Simulation summary

Within SevenNet-0 (machine-learned potential), hafnium molybdenum nitride (HfMo3N4) [Cmmm, #65] (remark: doubtful: it relaxed to a cell whose proportions differ from the given one's by over 8%) is found to have a unit cell volume (16 atoms) of 165.1 Å³.
Within LDA, Cu2ZnSiS2Se2 [Fmm2, #42] is found to have a unit cell volume of 597.2 Å³ and a number of formula units Z of 4.
Within MACE-MPA-0+D3(BJ) (machine-learned potential), caesium platinide [Fm-3m, #225] is found to have a unit cell volume (12 atoms) of 557.5 Å³.
Within MACE-MPA-0 (machine-learned potential), InAlGaAs2Sb [Cm] is found to have a unit cell volume of 662.8 Å³ and a number of formula units Z of 4.
barium zirconium titanium nitride (Ba2ZrTiN4) [I-4, #82] was studied in r2SCAN, where its unit cell volume (16 atoms) equals 291.2 Å³.
Within PBE, Zn2STe [P3m1, #156] is found to have a unit cell volume of 98.35 Å³ and a number of formula units Z of 1.
Within MEAM (force field), the Mn-Fe-Co compound MnFe3Co [Imm2, #44] is found to have a unit cell volume (Z = 2) of 116.9 Å³.
GeBi2S2Te2 [R3m] was studied in LDA, where its unit cell volume (hexagonal axes) equals 562.5 Å³ and its number of formula units Z equals 3.
Within PBE, ruthenium palladium nickel germanide (RuPdNi2Ge4) [Pm, #6] is found to have a unit cell volume (Z = 1) of 120.3 Å³ and a volume per atom of 15.04 Å³.
Within LDA, WSSe [P-6m2, #187] is found to have a unit cell volume (6 atoms) of 110.1 Å³.
ruthenium cobalt silicide (RuCo2Si4) [R-3m, #166] was studied in PBEsol, where its unit cell volume (hexagonal axes, 21 atoms) equals 272.2 Å³ and its volume per atom equals 12.96 Å³.
cesium sodium titanium oxide (CsNaTiO3) [Cmcm, #63] was studied in r2SCAN, where its unit cell volume equals 378.7 Å³ and its number of atoms in the cell equals 24.
Within r²SCANh, Cu23HgAs7PoS32 [Cm] is found to have a unit cell volume (128 atoms) of 2385 Å³.
Within optB88-vdW, lanthanum hexaboride [Pm-3m, #221] is found to have a unit cell volume of 71.75 Å³ and a number of atoms in the cell of 7.
Within PBEsol, YAlSi [Cmcm] is found to have a unit cell volume (Z = 4) of 230.0 Å³.
In2SnS [I-42d] was studied in PET-OMAD-S (machine-learned potential), where its unit cell volume equals 488.2 Å³, its number of formula units Z equals 4 and its volume per atom equals 30.51 Å³.